Simulation summary

HfNbC2 [P4/mmm] was studied in PET-OMAD-S (machine-learned potential), where its entropy at 298.15 K equals 75.88 J/(mol K). In experiments on SiC (phase not stated), the standard entropy is 16.61 J/(mol K) (298.15 K). Within PET-OMAD-S (machine-learned potential), silicon carbide (SiC) [P3m1] is found to have an entropy at 298.15 K of 18.544 J/(mol K). Within PET-OMAD, quasi-harmonic to first order, at constant pressure (on a structure that the potential relaxed and DFT didn't), MgBe2P2 [P-3m1] is found to have a heat capacity at constant pressure at 300 K by a learned potential of 101.0 J/(mol K). Within PET-OMAD-S (machine-learned potential), L10 PtZn [P4/mmm] (at 5 GPa) is found to have a lowest optical phonon at the zone centre (negative if imaginary) of 168.5 cm⁻¹, a mean linear thermal expansion coefficient at 300 K of 10.99 10⁻⁶/K, a mean Grüneisen parameter at 300 K of 2.402, a heat capacity at constant pressure at 300 K of 48.78 J/(mol K) and an entropy at 298.15 K of 72.76 J/(mol K).